First-principles data

[DFT-HSE06] trigonal Cu2ThSrSi2 (space group P-3m1, trigonal): calculated Eg = 0.00 eV
[r²SCAN+rVV10] BaZnBiAs (space group I4/mmm): ε2^inter(3 eV) = 12, ε2^inter(5 eV) = 10
[DFT-r2SCAN] tetragonal Ga6PdSr (space group P4/mmm, tetragonal): K0 = 72 GPa
[DFT-r2SCAN] Rh2O3(III)-type In2O3 (011) surface, terminated by a half layer of O over In (out of In2O), InO (out of In2O), a half layer of O and In: vertical relaxation of surface oxygen (negative towards the centre of the slab) = 0.00 Å
[r²SCAN+U] triclinic FeZnF5 (space group P-1, triclinic): K0 = 61 GPa
[DFT-r2SCAN] tetragonal Li6TeS2 (space group I4/mmm, tetragonal): me* = 0.42 m0
[DFT-r2SCAN] Co2Ni2Rh (space group C2/m): Vzz(Co) = -1.86 ×10²¹ V/m², cobalt electric field gradient (EFG) asymmetry parameter = 0.40, absolute value of the nuclear quadrupole coupling constant of cobalt = 18.9 MHz, frequency of the uppermost Co NQR line = 3.97 MHz, Vzz(Ni) = 0.82 ×10²¹ V/m², nickel electric field gradient (EFG) asymmetry parameter = 0.33
[r²SCAN+U shifted to the HSE06 gap] ZnTi2(PO4)3 (space group R-3c): calculated excess of the optical onset over the energy gap = 0.01 eV, absorption threshold for vertical transitions at α = 10 μm⁻¹ = 0.52 eV, 589 nm absorption coefficient due to k-conserving transitions = 0.00 per μm, ideal solar cell efficiency η (thickness L = 0.5 μm, direct absorption) = 3.9 %
[DFT-PBEsol] monoclinic SnPbSTe (010) surface (space group Cm, monoclinic), 8.6 Å film: calculated Eg = 0.77 eV
[r²SCAN+rVV10] trigonal Al2Mg2Te2Se3 (space group P-3m1, trigonal), at 300 K: lattice contribution to the thermal conductivity = 3.4 W/mK, κ_lat without phonon-isotope scattering = 3.4 W/mK, phonon thermal conductivity for a grain size of 100 nm = 2.4 W/mK, thermal diffusivity due to phonons = 2.3 mm²/s, CV/V = 1.48 MJ/(m³ K), specific-heat-weighted anharmonic phonon linewidth in percent of frequency = 3.4
[r²SCAN+rVV10] tetragonal In4Nb2Ca (space group I4/mmm, tetragonal): DOS near EF (about ±0.2 eV) = 0.555 states/eV per atom
[DFT-r2SCAN] trigonal Zn2NaCs3F8 (space group P-3m1, trigonal): electron occupation of the 5p subshell per cesium atom = 5.9, Cs 5p-band center vs. VBM (occupied states) = -4.91 eV, electron occupation of the 3d subshell per zinc atom = 9.9, Zn 3d-band center vs. VBM (occupied states) = -2.62 eV, electron occupation of the 2p subshell per fluorine atom = 5.8, F 2p-band center vs. VBM (occupied states) = -1.36 eV
[DFT-r2SCAN] monoclinic EuSc3B4O12 (space group C2/c, monoclinic): effective density of states in the valence band at 300 K = 2e+20 per cm³, energy offset ΔE to the next same-spin valence band = 0.00 eV, absolute VBM↑–VBM↓ separation = 0.05 eV
[DFT-r2SCAN] PrGaO3 (space group Pnma): modulus of rigidity (G) = 89.7 GPa, modulus of elasticity = 231 GPa, Poisson's ratio = 0.29, density = 7.34 g/cm³, bulk modulus = 180 GPa, universal elastic anisotropy index = 0.18; vs experiment: density = 7.399 g/cm³ (perovskite, from unit-cell volume)
[DFT-r2SCAN] BaB2O4 (space group Pbcn): electron occupation of the 5p subshell per barium atom = 5.9, Ba 5p-band center vs. VBM (occupied states) = -9.82 eV, electron occupation of the 2p subshell per boron atom = 1.1, B 2p-band center vs. VBM (occupied states) = -4.62 eV, electron occupation of the 2p subshell per oxygen atom = 5.0, O 2p-band center vs. VBM (occupied states) = -2.60 eV
[r²SCAN + spin-orbit coupling] tetragonal PtCo2Y3 (space group P4/mmm, tetragonal): spin-only magnetisation = 0.11 T
[r²SCAN+rVV10 with HSE06 band edges] monoclinic Ga2TeS2 (space group Cc, monoclinic), fluorine-on-sulfur substitution, site 4a at 0.19 0.09 0.61, in the growth that favours it most: defect formation energy at mid-gap = 1.03 eV
[DFT-PBEsol] orthorhombic HfFe2PbO6 (space group Amm2, orthorhombic), neutral missing oxygen atom (next to 2 Fe and 1 Hf), 30-atom cell, from the pure elements (remark: not the ground state): formation enthalpy = 4.14 eV
[DFT-HSE06] GaAlSb2 (space group I-42d), Sb on Al's site: (2+/+) CTL above the VBM = 0.50 eV, (2+/+) CTL below the CBM = 0.92 eV, (+/0) CTL above the VBM = 0.94 eV, (+/0) CTL below the CBM = 0.48 eV
[DFT-HSE06] HfMn2Pt9 (space group P4/mmm), neutral Mn vacancy, 24-atom cell: DOS near EF (about ±0.4 eV) = 0.564 states/eV per atom, spin polarization around the Fermi energy = 7.81 %, total magnetic moment per cell = 16.15 μB, maximum spin magnetic moment on a single atom = 4.414 μB
[DFT-HSE06] tetragonal TiZrSr2O6 (space group P4/mmm, tetragonal), on the lattice of Ca2ZrTiO6: calculated Eg = 3.43 eV
[DFT-r2SCAN] Ti5Sn3 (space group P63/mcm), at 600 K (remark: metallic, and in good metals electrons carry most of the heat; the lattice part leaves out scattering by electrons, so may be too high): lattice contribution to the thermal conductivity = 3.0 W/mK, κ_lat without phonon-isotope scattering = 3.0 W/mK, phonon thermal conductivity for a grain size of 100 nm = 2.5 W/mK, thermal diffusivity due to phonons = 1.4 mm²/s, CV/V = 2.14 MJ/(m³ K), specific-heat-weighted anharmonic phonon linewidth in percent of frequency = 1.7
[DFT-r2SCAN] Ti4AlN3 MAX phase: mean CLTE (1300 K) = 9.6 10⁻⁶/K
[DFT-PBEsol] trigonal Ti4Si2CN (space group P-3m1, trigonal): lowest ω_opt(Γ) (< 0 if imaginary) = 123.0 cm-1, phonon-limited in-plane resistivity ρab at 300 K = 11.79 μΩ·cm, phonon-limited electrical resistivity ρc at 300 K = 26.15 μΩ·cm, λ = 0.313, average distance an electron travels between collisions at 300 K = 8.665 nm